DFT results

Compound & Space group & Theory & Density of states within about 0.4 eV of the Fermi level [states/eV per atom] \\
\hline
Pb$_{4}$Ge$_{7}$C$_{5}$ & Pm & optB86b-vdW & 0.286 \\